Sr2Ni2In (#15)
functional: DFT-r2SCAN
ΔHf: -0.17 eV atom⁻¹

NbPt3Se6Te2 (#156)
functional: DFT (LDA)
remark: doubtful: it includes the strain energy of another functional's geometry
ΔHf: -0.41 eV atom⁻¹

Fr2AgCuF6 (#139)
functional: DFT-r2SCAN
ΔHf: -2.18 eV atom⁻¹

AlCrO3 (P321)
functional: r2SCAN+U
ΔHf: -2.84 eV atom⁻¹

CdSiCl6 (#148)
functional: DFT-r2SCAN
ΔHf: -1.15 eV atom⁻¹

Y6SiP2Se3 (#12)
functional: DFT-r2SCAN
ΔHf: -1.88 eV atom⁻¹

Ag3Ge4Te8 (C2/m)
functional: r2SCAN+rVV10
ΔHf: -0.01 eV atom⁻¹

TlInGa2Cl8 (P-3)
functional: r2SCAN+rVV10
ΔHf: -1.33 eV atom⁻¹